r2SCAN+rVV10 gives CdZnSi2As4 (I-4) a total spin moment of 0.00 μB per formula unit.
r2SCAN+U gives trigonal Rb₃Cu₂CoCl₉ (P-3m1) a total spin moment of 1.00 μB per formula unit.
optB86b-vdW predicts that Sr2HfRuO6 (I4/m) has a total spin moment of 2.0 μB per formula unit.
r2SCAN+U predicts that Mn4Fe3Nb3O20 (Cmmm) (remark: the magnetic order is undecided) has a total spin moment of 3.0 μB per formula unit.
r2SCAN gives orthorhombic Fe₂GaB₂ (Cmcm) a total spin moment of 0.00 μB per formula unit.
PBE gives Fe9Pt2Pd (P4/mmm) (remark: another spin order may be lower) a total spin moment of 25.26 μB per formula unit.
r2SCAN predicts that cubic Y₁₂Co₆Ge (Im-3) has a total spin moment of 0.51 μB per formula unit.
PBEsol predicts that PdCo6 (C2/m) (remark: another spin order may be lower) has a total spin moment of 10.21 μB per formula unit.
r2SCAN predicts that RbReSiN4 (P63) has a total spin moment of 0.00 μB per formula unit.
r2SCAN+D4 gives rhombohedral Bi₂Ge₂PoTe₄ (R3m) a total spin moment of 0.00 μB per formula unit.
r2SCAN predicts that NiPO4 (P3121) (remark: the magnetic order is undecided) has a total spin moment of 3.0 μB per formula unit.
r2SCAN predicts that tetragonal Ti₆C₂N (P4₂/mnm) has a total spin moment of 0.00 μB per formula unit.
HSE06 predicts that Ba4Sr2Ta2O11 (P1) has a total spin moment of 0.00 μB per formula unit.
r2SCAN predicts that orthorhombic Zr₃NiPd₂ (Cmcm) has a total spin moment of 0.00 μB per formula unit.
r2SCAN+U+rVV10 gives rhombohedral Sr₇CaMnTi₇O₂₄ (R3m) a total spin moment of 0.00 μB per formula unit.
r2SCAN+rVV10 gives orthorhombic K₂PtTe₂ (Cmc2₁) a total spin moment of 0.00 μB per formula unit.
r2SCAN+rVV10 gives monoclinic CdPbSbP (Cc) a total spin moment of 0.00 μB per formula unit.
r2SCAN gives Ag2Au7Al3O6 (C2/m) a total spin moment of 0.00 μB per formula unit.
r2SCAN gives cubic Ca₃Al₂Ge₃O₁₂ (Ia-3d) a total spin moment of 0.00 μB per formula unit.
HSE06 gives cubic MnPb₄ (Im-3m) (remark: another spin order may be lower) a total spin moment of 4.26 μB per formula unit.
r2SCAN+rVV10 predicts that NbReS2Br2 (Imm2) has a total spin moment of 0.00 μB per formula unit.
r2SCAN gives monoclinic K₃EuBi₂S₆ (C2/m) (remark: another spin order may be lower) a total spin moment of 6.00 μB per formula unit.
r2SCAN+rVV10 gives GaTeCl (P213) a total spin moment of 0.00 μB per formula unit.
r2SCAN gives hexagonal Sc₂GaVN₂ (P6₃/mmc) a total spin moment of 0.00 μB per formula unit.
LDA gives orthorhombic MnFe₂Co₃Ni₄ (Pmm2) (remark: doubtful; another spin order may be lower) a total spin moment of 8.85 μB per formula unit.
r2SCAN predicts that Hg6TaTe4F9 (R3) has a total spin moment of 0.00 μB per formula unit.
r2SCAN+rVV10 gives monoclinic CuBrCl (P2₁) a total spin moment of 0.00 μB per formula unit.
r2SCAN+U gives orthorhombic manganese chromate (Cmcm) a total spin moment of 5.00 μB per formula unit.
r2SCAN+U predicts that FeO (P-1) has a total spin moment of 0.00 μB per formula unit.
HSE06+D3 predicts that chalcopyrite lithium gallium telluride has a total spin moment of 0.00 μB per formula unit.
rev-vdW-DF2 gives GdVO4 (I41/amd) (remark: in its own antiferromagnetic order) a total spin moment of 0.00 μB per formula unit.
r2SCAN predicts that monoclinic Y₇H₂O₇F₅ (C2/m) has a total spin moment of 0.00 μB per formula unit.